Calculated properties

Task: estimate the PET-OMat-S (machine-learned potential) result for Na9Si4 [Cmcm].
Answer: cell volume (Z = 4) 1265 Å³ and volume per atom 24.33 Å³